{"compound": "MnFe2ZnN", "space_group": "P4/mmm", "method": "DFT-PBEsol", "volume of the conventional unit cell (Z = 1) [Å³]": 50.91}
{"compound": "triclinic Sn2Ge3C5Si2", "space_group": "P1", "method": "SevenNet-0 (machine-learned potential)", "volume of the conventional unit cell (Z = 1) [Å³]": 173.3}
{"compound": "hexagonal Pd2Ba6Si", "space_group": "P-62m", "method": "DFT-PBEsol", "volume of the conventional unit cell [Å³]": 312.5, "number of formula units Z": 1}
{"compound": "GdNi", "space_group": "Cmcm", "method": "DFT-PBEsol", "volume of the conventional unit cell [Å³]": 155.6, "number of atoms in the cell": 8}
{"compound": "tetragonal WCoSi2", "space_group": "P4/mmm", "method": "DFT-PBE", "volume of the conventional unit cell (4 atoms) [Å³]": 50.95, "volume per atom [Å³]": 12.74}
{"compound": "rhombohedral Ga2K2As2O7", "space_group": "R-3m", "method": "r2SCAN+rVV10", "volume of the conventional unit cell (hexagonal axes) [Å³]": 673.9, "number of formula units Z": 3}
{"compound": "KClF2", "space_group": "R-3m", "method": "HISS", "remark": "doubtful: the cell's symmetry or starting geometry may have kept it from a lower structure", "volume of the conventional unit cell (hexagonal axes) [Å³]": 277.7, "number of atoms in the cell": 12}
{"compound": "cubic perovskite strontium hafnate", "method": "DFT-r2SCAN", "volume of the conventional unit cell (5 atoms) [Å³]": 69.85, "volume per atom [Å³]": 13.97}